Computed values

When the point defect Mo(i) in GaN is calculated with HSE06 (remark: further charges may be stable), the transition level above valence band (+4/+3) is 0.72 eV, the transition level below conduction band (+4/+3) is 2.48 eV, the transition level above valence band (+3/+2) is 1.58 eV, the transition level below conduction band (+3/+2) is 1.61 eV, the transition level above valence band (+2/+1) is 2.47 eV and the transition level below conduction band (+2/+1) is 0.72 eV. We ran r2SCAN on Ti3Cr8Al (space group R3m) and found that its colour CIELAB (L*) is 85, its colour CIELAB (a*) is -1, its colour CIELAB (b*) is 4 and its colour CIELAB (C*) is 4.